DFT results

r2SCAN meta-GGA predicts that Rb2MnFe(CN)6 [R-3m, rhombohedral] has a total spin moment per formula unit of 0.00 μB.
r2SCAN meta-GGA predicts that GdHg2Sn [P4/mmm, tetragonal] has a net magnetic moment of 0.00 μB/formula unit.
DFT (PBE) predicts that TiCoSi [Pnma, orthorhombic] has a total magnetic moment of 0.00 μB per formula unit.
r2SCAN+rVV10 predicts that TlSBr7 [R3m, rhombohedral] has a total magnetic moment per formula unit of 0.00 μB.
r2SCAN meta-GGA predicts that KCe2FeO6 [R-3, rhombohedral] (remark: another spin order may be lower) has a magnetic moment of 5.0 μB per formula unit.
optB88-vdW gives Fe5Ir [P4/mmm, tetragonal] a total magnetic moment of 13.43 μB per formula unit.
r2SCAN meta-GGA gives Sc6Co7Al16 [Fm-3m] a net magnetic moment of 0.00 μB per formula unit.
r2SCAN meta-GGA predicts that Zr2Os [I4/mcm, tetragonal] has a magnetic moment of 0.00 μB/formula unit.
r2SCAN+rVV10 gives LaAg3SnO5 [C2/m, monoclinic] a magnetic moment per formula unit of 0.00 μB.
DFT (PBE) gives V2SiO4 [Fd-3m, cubic] a total spin moment per formula unit of 6.00 μB.
r2SCAN meta-GGA predicts that CuHgPO4 [C2/m, monoclinic] has a magnetic moment of 0.00 μB per formula unit.
r2SCAN meta-GGA predicts that AuPb [P63/mmc, hexagonal] has a magnetic moment per formula unit of 0.00 μB.